AlMo2B2 (P4/mbm, tetragonal) | DFT (r2SCAN) | colour CIELAB (L*) 76 | colour CIELAB (a*) 1 | colour CIELAB (b*) -6 | colour CIELAB (C*) 6
BiNbZr2 (P4/mmm, tetragonal) | DFT (r2SCAN) | colour CIELAB (L*) 78 | colour CIELAB (a*) 2 | colour CIELAB (b*) 1 | colour CIELAB (C*) 2
Au2V2Nb (I4/mmm, tetragonal) | DFT (r2SCAN) | colour CIELAB (L*) 81 | colour CIELAB (a*) 0.00 | colour CIELAB (b*) -1 | colour CIELAB (C*) 1
AuNiLa2 (Pmc2_1, orthorhombic) | DFT (r2SCAN) | colour CIELAB (L*) 80 | colour CIELAB (a*) 4 | colour CIELAB (b*) 3 | colour CIELAB (C*) 5